Calculated properties

Task: estimate the MACE-MPA-0 (machine-learned potential) result for delta-Ni3Sb.
Answer: cell volume 102.9 Å³ and number of formula units Z 2

Q: What does AM05 give for zinc-blende GaSb (F-43m)?
A: The cell volume is 233.5 Å³ and the number of formula units Z is 4.

Task: estimate the MACE-MPA-0 (machine-learned potential) result for Al2 Co3 Ga2 Mn1 (#99).
Answer: cell volume (16 atoms) 195.5 Å³ and volume per atom 12.22 Å³

Task: estimate the DFT (PBEsol) result for Br1 I1 In2 (#12).
Answer: cell volume (16 atoms) 606.7 Å³ and volume per atom 37.92 Å³

Task: estimate the r2SCAN+rVV10 result for TaNiPt2 (Pmmn).
Answer: cell volume 114.6 Å³ and number of atoms in the cell 8

Task: estimate the SevenNet-l3i5+D3(BJ) (machine-learned potential) result for Ga3 In1 S4 (#156).
Answer: cell volume (8 atoms) 181.8 Å³

Q: What does DFT (PBEsol) give for Ba3 Ni1 O4 (#139)?
A: The cell volume (Z = 2) is 268.0 Å³.

Task: estimate the hybrid DFT (HSE06) result for Ge7 Si1 Sn2 (#44).
Answer: cell volume 497.0 Å³ and number of formula units Z 2

Task: estimate the DFT (r2SCAN) result for Li2ScTl (P4/nmm).
Answer: cell volume (8 atoms) 161.7 Å³

Task: estimate the PET-OMAD-S (machine-learned potential) result for Ba1 Cu1 In1 Zn1 (#160).
Answer: cell volume (hexagonal axes) 305.8 Å³ and number of atoms in the cell 12

Q: What does SevenNet-0 (machine-learned potential) give for Mo5 Nb4 W1 (#123)?
A: The cell volume is 168.6 Å³ and the number of formula units Z is 1.

Task: estimate the DFT (PBE) result for Cs3 H4 Na1 (#47).
Answer: cell volume 229.8 Å³ and number of atoms in the cell 8

Task: estimate the DFT (PBEsol) result for RuW3Ni2Co2Al8 (Fmmm).
Answer: cell volume (64 atoms) 836.2 Å³

Q: What does DFT (r2SCAN) give for Au7 Cs1 Rb2 (#38)?
A: The cell volume is 558.8 Å³, the number of formula units Z is 2 and the volume per atom is 27.94 Å³.

Task: estimate the DFT (r2SCAN) result for Fe3 Ge3 Sc2 Zr1 (#62).
Answer: cell volume 587.5 Å³, number of atoms in the cell 36 and volume per atom 16.32 Å³

Task: estimate the optB88-vdW result for MgNi3S4 (P-43m).
Answer: cell volume (Z = 1) 138.3 Å³

Task: estimate the r2SCAN+SOC result for Ga2Al2As3Sb (Cmm2).
Answer: cell volume 389.5 Å³, number of formula units Z 2 and volume per atom 24.34 Å³

Q: What does r2SCAN+rVV10 give for SrPbZr2O6 (P4/mmm)?
A: The cell volume (10 atoms) is 142.5 Å³.

Q: What does DFT (PBEsol) give for Pb1 Pt2 Pu2 (#127)?
A: The cell volume (10 atoms) is 220.2 Å³ and the volume per atom is 22.02 Å³.

Q: What does hybrid DFT (HSE06) give for Pb2OF2 (P42/nmc)?
A: The cell volume (Z = 4) is 397.2 Å³ and the volume per atom is 19.86 Å³.

Q: What does PET-OMat-S (machine-learned potential) give for Mo2GaC MAX phase (P63/mmc)?
A: The cell volume (8 atoms) is 107.6 Å³.

Q: What does DFT (PBE) give for B2 ScCd?
A: The cell volume (2 atoms) is 44.46 Å³.

Q: What does DFT (r2SCAN) give for TlH6As3O11 (C2/m)?
A: The cell volume (Z = 4) is 1001 Å³ and the volume per atom is 11.92 Å³.

Q: What does DFT (r2SCAN) give for Ga2 Mo1 O8 Sb1 (#65) (remark: not the ground state)?
A: The cell volume (24 atoms) is 256.8 Å³.